## orthorhombic In₂Te₂S (Imm2, no. 44), electron carriers
r²SCAN + SOC results
peak τ-scaled power factor σS²/τ at 300 K: 11 ×10¹⁰ W/(m K² s)
peak τ-scaled power factor σS²/τ at 600 K: 36 ×10¹⁰ W/(m K² s)
peak τ-scaled power factor σS²/τ at 900 K: 65 ×10¹⁰ W/(m K² s)

## tetragonal Rb₂(N₃)I (P4/mbm, no. 127), hole-type charge carriers
r²SCAN + SOC results
peak τ-scaled power factor σS²/τ at 300 K: 29 ×10¹⁰ W/(m K² s)
peak τ-scaled power factor σS²/τ at 600 K: 44 ×10¹⁰ W/(m K² s)
peak τ-scaled power factor σS²/τ at 900 K: 46 ×10¹⁰ W/(m K² s)

## tetragonal Ca₅Ac₂ (I4/mmm, no. 139)
DFT (r2SCAN) results
volumetric mass density: 3.52 g cm⁻³
decomposition energy (negative if stable): 7 meV atom⁻¹
crystal binding energy relative to isolated atoms: 2.49 eV atom⁻¹
DOS at EF: 1.24 per eV per atom

## monoclinic Rb₂AgYF₆ (P2₁/c, no. 14)
DFT (r2SCAN) results
electron density-of-states effective mass: 0.58 m_e
conduction band effective density of states Nc at 300 K: 1.1e+19 cm⁻³
energy separation to the next conduction band: 1.04 eV
mh*: 6.0 m_e
hole DOS effective mass: 16 m_e
Nv at 300 K: 1.6e+21 cm⁻³